DFT results

[DFT (r2SCAN)] GdAlxSc1−xO3 (x = 0.125) in Pnma, #62, substitutionally disordered alloy: average magnitude of the local Gd spin moment (atomic spheres) = 6.85 μ_B
[DFT (r2SCAN)] Eu3GdO4Cl4 in Pmm2: volume per atom = 17.7 Å³/atom
[DFT (r2SCAN)] monoclinic ScPd6Sb2 in C2/m, #12 (remark: metallic, and in good metals electrons carry most of the heat): Pugh's ductility index (B/G) = 4.83, vl = 4.17 km s⁻¹, sound velocity vT (shear mode) = 1.68 km s⁻¹, average sound speed v_avg = 1.90 km s⁻¹, Debye characteristic temperature = 221 K, theoretical minimum κL = 0.64 W/m-K
[r²SCAN+U shifted to the HSE06 gap] monoclinic YCoFeO5 in P21/c, #14: calculated absorption onset relative to the band gap = 0.21 eV, absorption threshold for vertical transitions at α = 10 μm⁻¹ = 2.77 eV, coefficient of direct absorption for 589 nm light = 0.71 per μm, ideal PCE at 0.5 μm absorber thickness (direct transitions only) = 18.7 %
[DFT (r2SCAN)] monoclinic ZrV2Se4 in Cm, #8, at 300 K: third-order force as a percentage of the second-order force for classical thermal displacements = 18, 100 × τ_4ph⁻¹/τ_total⁻¹ for heat-carrying modes = 3, percentage contribution of tunneling to thermal conductivity = 2
[r²SCAN+U] KFePO4 in P21/c: ΔHf = -2.32 eV per atom
[DFT (r2SCAN)] monoclinic CuAgGa in C2/m, #12: G = 31.3 GPa, elastic modulus = 85.6 GPa, Poisson ratio (ν) = 0.37, calculated density = 8.88 g/cc, hydrostatic bulk modulus = 104 GPa, elastic anisotropy index Aᵁ = 2.9
[r²SCAN+U and HSE06] cubic FeF3 in Pm-3m, #221: static dielectric constant ε0 = 8.0
[r²SCAN with HSE06 band edges] Rb2Ag4S3 in C2/m, F on S's site, site 4i at 0.36 0 0.46, in the growth that favours it most (remark: further charges may be stable): formation energy with the Fermi level at midgap = 1.11 eV
[hybrid DFT (HSE06)] tetragonal ZrSnO4 in I-4m2, #119: calculated band gap = 4.95 eV
[DFT (r2SCAN)] Y3Pd2Ga7 in R-3m: ΔHf = -0.72 eV per atom
[DFT (PBEsol)] Cu2PtNi in Pmmm: ΘD (elastic) = 325.7 K
[LDA+U] trigonal Cu2CoCrO4 in P-3m1, #164, spins up-up-down: largest local spin magnetic moment μ_spin = 2.481 μ_B, ΔE relative to the FM-initialised state = 0.086 meV per Cr atom
[DFT (r2SCAN)] orthorhombic Cu5Zn3 in Cmmm, #65: elastic constant C44 = 68.2 GPa, elastic constant C55 = 90.7 GPa, elastic constant C66 = 89.0 GPa
[DFT (r2SCAN)] monoclinic BaGaTaO5 in C2/c, #15: average on-site force constant of Ba = 134 N/m, average on-site force constant of Ga = 334 N/m, average on-site force constant of Ta = 478 N/m, average on-site force constant of O = 216 N/m
[r²SCAN and r²SCAN+rVV10] chalcopyrite LiGaTe2 in I-42d: largest electro-optic tensor element rij = 5.19 pm/V, largest EO figure of merit n³r = 89.0 pm/V, maximum electro-optic figure of merit n³r/ε (ε along the field) = 9.95 pm/V
[r²SCAN+rVV10 with HSE06 band edges] orthorhombic ordered ZnTe0.8S0.2 in Imm2, #44, V_{S} defect: no-phonon line energy for hole trapping by the defect in charge state +1 = 1.02 eV, Franck-Condon shift dFC for capture of a hole by a center of charge +1 = 1.10 eV, mean phonon energy Eph for capture of a hole by the +1 charge state = 10 meV, HR factor S, lower limit (h⁺ capture, charge state +1) = 112.1, classical barrier ΔEb for non-radiative hole capture in the +1 charge state = 0.00 eV
[DFT (r2SCAN)] monoclinic Pd2GeSb in P21/c, #14: mean Pd Bader volume = 17.9 Å³, mean Ge Bader volume = 16.1 Å³, mean Sb Bader volume = 21.9 Å³
[DFT (r2SCAN)] orthorhombic Ca2Pd2Ga in Immm, #71: elastic constant C44 = 19.9 GPa, elastic constant C55 = 22.4 GPa, elastic constant C66 = 40.0 GPa
[r²SCAN with HSE06 band edges] monoclinic Sc2Se2S in C2/m, #12, Mg_{Sc} defect, site 2d at 0 0.5 0.5: trap level Et − Ev (-/0) = 0.01 eV, trap depth Ec − Et (-/0) = 1.52 eV
[r²SCAN+rVV10] monoclinic Sn3As4 in C2/m, #12: imaginary dielectric function ε2 (interband only) at 0.5 eV = 30, imaginary dielectric function ε2 (interband only) at 0.75 eV = 23, imaginary dielectric function ε2 (interband only) at 1 eV = 25, imaginary dielectric function ε2 (interband only) at 1.25 eV = 24, imaginary dielectric function ε2 (interband only) at 1.5 eV = 24, imaginary dielectric function ε2 (interband only) at 2 eV = 22
[r²SCAN+D3(BJ)-ATM] orthorhombic CaSO in Imm2, #44: lowest optical phonon frequency at Γ (imaginary shown as negative) = 37.98 cm-1, average high-frequency dielectric constant = 4.087, isotropically averaged refractive index n(λ → ∞) = 2.022
[DD-PBE0] monoclinic Na2CdSSe in Cm, #8: calculated band gap = 2.20 eV
[SCAN+rVV10] hexagonal Ag3Sn in P63/mmc, #194: ΔHf = 0.00 eV per atom; vs expt.: Ag3Sn (Pmmn): formation enthalpy = -16.8 kJ/mol (298 K)